According to r²SCAN, the monoclinic Cu2Se2SiTe2Zn (110) surface (C2) (terminated by half a layer of Zn over Te, from the bulk band edges) has an E_vac − E_VBM of 4.47 eV.
At the r2SCAN+rVV10 level, monoclinic FeKSSe (C2) shows an electron effective mass in a direction tilted 3 degrees from the c axis of 2.2 mₑ, a CB effective mass m_e* at 3° from the a* direction of 8.0 mₑ and an electron mass parallel to the b-axis of 12 mₑ.
At the r²SCAN level, L12 InZr3 shows a λ of 0.43, a percentage of the electron-phonon coupling constant λ from the three lowest branches of 36 %, a superconducting transition temperature of 0.45 K, a T_c (anisotropic) of 0.50 K, a critical temperature T_c estimated with McMillan's equation of 0.52 K and a T_c^AD of 0.53 K.
At the HISS level, tetragonal Al7La2Mg (P-4m2) shows a D(E) averaged from about 0.2 eV below to about 0.2 eV above E_F of 0.446 states/eV per atom.
According to r²SCAN, cubic Ba4GaNb3O12 (Im-3m) has a free-carrier plasma energy without interband screening of 1.92 eV, a lowest plasmon frequency of 0.62 eV, a transparency bandwidth above the plasmon resonance of 0.07 eV, a solar absorptance of an opaque sample of 80 %, a visible light transmission (VLT) through a 10 nm film of 96 % and an interband ε_2 averaged over 800–2500 nm of 4.6.
According to r2SCAN with HSE06 band edges, Ca vacancy in CaTiTeO6 (P312) (remark: further charges may be stable) has a number of singly occupied orbitals in the +2 charge state of 2 and a number of singly occupied orbitals in the -2 charge state of 0.00.
At the r²SCAN level, monoclinic Bi3Pd7 (C2/m) shows a spectral width of the indefinite-permittivity range of 0.00 eV and an interband ε_2 averaged over 800–2500 nm of 51.
According to r²SCAN, hexagonal Ge3Hf3Mo2 (P63/mcm) has an average energy of a set of vacancies of 1.67 eV.